Calculated properties

triclinic Li₃TcO₅ in P1̄; r²SCAN+rVV10; unit cell volume 167.6 Å³; number of formula units Z 2; volume per atom 9.310 Å³
monoclinic Lu₂Sn₂O₇ in C2/m; SevenNet-l3i5 (machine-learned potential); unit cell volume 347.4 Å³; number of formula units Z 2; volume per atom 15.79 Å³
CrZn12 in Im-3; r2SCAN meta-GGA (remark: not the ground state; doubtful); unit cell volume (26 atoms) 389.3 Å³
Y2Si2O7 in Pnma; r2SCAN meta-GGA; unit cell volume (Z = 4) 561.4 Å³; volume per atom 12.76 Å³
orthorhombic LuRuB₄ in Cmmm; DFT (PBE); unit cell volume 236.9 Å³; number of formula units Z 4
Sr3Bi2O8 in R-3m; DFT (PBEsol); unit cell volume (hexagonal axes, Z = 3) 650.0 Å³; volume per atom 16.67 Å³
Ti3InN in Pm-3m; MACE-MPA-0 (machine-learned potential); unit cell volume 74.65 Å³; number of atoms in the cell 5
monoclinic Sn₄AsI₅ in C2/m; HSE06 hybrid DFT; unit cell volume (20 atoms) 768.5 Å³; volume per atom 38.42 Å³
body-centered cubic Pb; SevenNet-l3i5 (machine-learned potential); unit cell volume 64.09 Å³; number of atoms in the cell 2
orthorhombic MgTaIr₂ in Pmmm; DFT-LDA; unit cell volume (4 atoms) 59.75 Å³; volume per atom 14.94 Å³
monoclinic Pb₇Sn₃ in C2/m; HSE06 hybrid DFT; unit cell volume 598.1 Å³; number of atoms in the cell 20
rhombohedral Pb₂Bi₄Sb₂Te₁₁ in R3̄m; r2SCAN meta-GGA; unit cell volume (hexagonal axes, Z = 3) 2025 Å³; volume per atom 35.53 Å³
cubic ZnO in F4̄3m; HSE06 hybrid DFT; unit cell volume 96.23 Å³; number of formula units Z 4; volume per atom 12.03 Å³
monoclinic Ni₂GeSi in P2₁/m; MACE-MPA-0 (machine-learned potential); unit cell volume 103.2 Å³; number of formula units Z 2
tetragonal TiP in I4₁md; SevenNet-l3i5 (machine-learned potential); unit cell volume (8 atoms) 123.5 Å³; volume per atom 15.44 Å³
Pa2Ru3Os3B4 in P6/mmm; r2SCAN meta-GGA; unit cell volume 158.2 Å³; number of formula units Z 1
Ti4C3 in Cmmm; r2SCAN meta-GGA; unit cell volume 162.1 Å³; number of formula units Z 2
orthorhombic BaLuLiS₂Te in Cmcm; PET-MAD-S 1.6+D3(BJ) (machine-learned potential); unit cell volume 633.9 Å³; number of atoms in the cell 24; volume per atom 26.41 Å³
cubic Na₆TeSeH₂ in Fm3̄m; r²SCANh; unit cell volume (40 atoms) 778.3 Å³
monoclinic Zn₂SnSeS₃ in Cm; HSE06 hybrid DFT; unit cell volume (14 atoms) 333.3 Å³
monoclinic Lu₃GaO₆ in P2₁/c; DFT (PBE); unit cell volume 245.8 Å³; number of formula units Z 2
hexagonal MnCo₃ in P6₃/mmc; r2SCAN meta-GGA; unit cell volume 92.24 Å³; number of atoms in the cell 8
orthorhombic Rb₄LiI₅ in Immm; PET-OMat-S+D3(BJ) (machine-learned potential); unit cell volume 878.3 Å³; number of formula units Z 2
monoclinic CaMg₃O₂S₂ in C2; DFT (PBEsol); unit cell volume (16 atoms) 263.8 Å³
NiCu3 in Cmmm; DFT (PBEsol); unit cell volume 88.72 Å³; number of formula units Z 2; volume per atom 11.09 Å³
Mg2Pb3S3Se2 in R-3m; TM; unit cell volume (hexagonal axes) 709.2 Å³; number of atoms in the cell 30
rhombohedral BiSbS₃ in R3m; r²SCAN+D3(BJ); unit cell volume (hexagonal axes, 15 atoms) 376.9 Å³
B2 MnNi in Pm-3m; r2SCAN meta-GGA; unit cell volume 24.91 Å³; number of atoms in the cell 2
orthorhombic La₃FeO₆ in Cmc2₁; r²SCAN+U; unit cell volume (Z = 4) 635.6 Å³
B2 NiZn; LAK; unit cell volume (Z = 1) 24.55 Å³
epsilon-FeSi in P2₁3; DFT (PBE); unit cell volume (Z = 4) 87.99 Å³
monoclinic CaAgSn₂S₄ in P2/m; r2SCAN meta-GGA; unit cell volume (8 atoms) 179.4 Å³